Calculated properties

DFT (PBEsol) run on HfSc3Ta4Ga4 in I4mm, -1.5% uniaxial strain along [100] finished: density of states N(E) averaged over approximately E_F ± 0.4 eV = 0.765 states/eV per atom, strain energy E_s = 3.557 meV per atom, axial stress under uniaxial loading (tensile positive) = -3.859 GPa
DFT (PBEsol) run on Ag2GeSSe2 in Cmc21, Si substituting for Ge, 1 in 6 finished: density of states N(E) averaged over approximately E_F ± 0.4 eV = 0.098 states/eV per atom
HISS run on MnPd3Ni12 in P4/mmm (remark: doubtful: the run may have ended in a false, metastable or unconverged electronic or spin state) finished: density of states N(E) averaged over approximately E_F ± 0.4 eV = 0.246 states/eV per atom, spin polarization near the Fermi level = -13.97 %, largest local magnetic moment (spin contribution) = 4.088 Bohr magnetons
r2SCAN+rVV10 run on ZrPt3Se5Te3 in P3m1 finished: density of states N(E) averaged over approximately E_F ± 0.4 eV = 0.293 states/eV per atom
mBEEF run on HfTiAsP in #164, Ge_As, 1-in-8 replacement finished: density of states N(E) averaged over approximately E_F ± 0.4 eV = 0.357 states/eV per atom
DFT (r2SCAN) run on YTa2Ge2 in I4/mmm finished: density of states N(E) averaged over approximately E_F ± 0.4 eV = 0.293 states/eV per atom
HISS run on HfPdSi in P31m finished: density of states N(E) averaged over approximately E_F ± 0.4 eV = 0.274 states/eV per atom
DFT (PBEsol) run on Mn2CrGeS6 in #146, Ge_i (q = 0), supercell size: 30 atoms finished: density of states N(E) averaged over approximately E_F ± 0.4 eV = 0.581 states/eV per atom, spin polarization near the Fermi level = -46.07 %, total magnetization of the cell = 16.29 Bohr magnetons, largest local magnetic moment (spin contribution) = 2.394 Bohr magnetons
DFT (r2SCAN) run on RuPtCoNi2Al3 in #160, (2,2) superlattice finished: density of states N(E) averaged over approximately E_F ± 0.4 eV = 0.547 states/eV per atom, spin polarization near the Fermi level = -30.78 %, largest local magnetic moment (spin contribution) = 2.108 Bohr magnetons
DFT (PBEsol) run on Ca3Ni4Sn4 in #217, Vac_Ni (q = 0), supercell size: 33 atoms finished: density of states N(E) averaged over approximately E_F ± 0.4 eV = 0.618 states/eV per atom
hybrid DFT (HSE06) run on Ba4PdCuZn2 in #187, Mg_Zn (next to 3 Pd), 1-in-8 replacement finished: density of states N(E) averaged over approximately E_F ± 0.4 eV = 0.736 states/eV per atom
BEEF-vdW run on CrGeAl2 in #139, under 5 GPa finished: density of states N(E) averaged over approximately E_F ± 0.4 eV = 0.583 states/eV per atom, largest local magnetic moment (spin contribution) = 1.882 Bohr magnetons
rMS-RPBEl run on ScPd5In2 in I4/mmm finished: density of states N(E) averaged over approximately E_F ± 0.4 eV = 0.320 states/eV per atom
DFT (r2SCAN) run on Na2AgAuF4 in #6 finished: density of states N(E) averaged over approximately E_F ± 0.4 eV = 0.191 states/eV per atom, arithmetic mean of the Voigt and Reuss shear moduli = 19.58 GPa, Hill-averaged Young's modulus = 53.10 GPa, highest zone-center phonon frequency of the computed cell = 373.9 cm⁻¹, Hill-averaged Poisson ratio = 0.356, isotropic aggregate V_P = 3.675 km s⁻¹
DFT (r2SCAN) run on Ta2WVS8 in #156, As_S (site 6 of 8), 1-in-24 replacement finished: density of states N(E) averaged over approximately E_F ± 0.4 eV = 0.384 states/eV per atom, spin polarization near the Fermi level = -18.53 %, total magnetization of the cell = 7.114 Bohr magnetons, largest local magnetic moment (spin contribution) = 1.018 Bohr magnetons
WC run on NbRu3 in #194 finished: density of states N(E) averaged over approximately E_F ± 0.4 eV = 1.181 states/eV per atom
DFT (r2SCAN) run on Ti6PdAu in #200, Cu_Pd, 1-in-4 replacement finished: density of states N(E) averaged over approximately E_F ± 0.4 eV = 1.121 states/eV per atom
DFT-LDA run on PdAgAuSe in #38, (1,1) superlattice finished: density of states N(E) averaged over approximately E_F ± 0.4 eV = 0.321 states/eV per atom
DFT (PBEsol) run on CuGe in #194, Vac_Ge (q = 0), supercell size: 32 atoms finished: density of states N(E) averaged over approximately E_F ± 0.4 eV = 0.331 states/eV per atom
DFT (PBEsol) run on BaPtGaGe2 in #107 finished: density of states N(E) averaged over approximately E_F ± 0.4 eV = 0.336 states/eV per atom
DFT (r2SCAN) run on La2Ti4Pd3Rh in #38 finished: density of states N(E) averaged over approximately E_F ± 0.4 eV = 0.888 states/eV per atom, highest zone-center phonon frequency of the computed cell = 293.4 cm⁻¹, ΔE_mix vs. I4/mmm LaTi2Rh2 and I4/mmm LaTi2Pd2 = -12.27 meV per atom
DFT-LDA run on Ti5Ge2Bi in #69, As_Ge, 1-in-8 replacement finished: density of states N(E) averaged over approximately E_F ± 0.4 eV = 1.035 states/eV per atom
TASK run on TaIrCoAl in P4mm, neutral Co-on-Ta antisite, 32-atom cell finished: density of states N(E) averaged over approximately E_F ± 0.4 eV = 0.524 states/eV per atom
MS-PBEl run on Ti2Nb2WRu3 in #123 finished: density of states N(E) averaged over approximately E_F ± 0.4 eV = 0.795 states/eV per atom
optB88-vdW run on GeNb2GaSb2 in P-4m2 finished: density of states N(E) averaged over approximately E_F ± 0.4 eV = 0.375 states/eV per atom
SOGGA run on BaSrCo4P8 in #123, under 6 GPa finished: density of states N(E) averaged over approximately E_F ± 0.4 eV = 0.538 states/eV per atom
DFT (PBEsol) run on Sc3TiNi4 in #69 finished: density of states N(E) averaged over approximately E_F ± 0.4 eV = 0.869 states/eV per atom
TM run on IrAl3 in P63/mmc, Mo substituting for Ir, 12.5% Mo finished: density of states N(E) averaged over approximately E_F ± 0.4 eV = 0.211 states/eV per atom
DFT-LDA run on HfZrTaSe6 in Cm finished: density of states N(E) averaged over approximately E_F ± 0.4 eV = 0.365 states/eV per atom
DFT (r2SCAN) run on HfPd2P2 in #164, Vac_Pd (q = 0), supercell size: 30 atoms finished: density of states N(E) averaged over approximately E_F ± 0.4 eV = 0.540 states/eV per atom
HSE06+D3(BJ) run on PtTiNb2S8 in #156, under 4.5 GPa finished: density of states N(E) averaged over approximately E_F ± 0.4 eV = 0.277 states/eV per atom
hybrid DFT (HSE06) run on BaPtBi3 in #1, Cs_Ba, 1-in-6 replacement finished: density of states N(E) averaged over approximately E_F ± 0.4 eV = 0.417 states/eV per atom